DFT results

Calculations on Cu3 Li1 Se4 Ti1 (P$\bar{4}$3m) with r²SCAN yield a dE_g/dP of 1.6 meV/GPa, a calculated derivative of the band gap with respect to ln V of -0.08 eV, a calculated V(∂E$_{g}$^dir/∂V) of -0.56 eV and a hydrostatic bulk modulus of 49.1 GPa.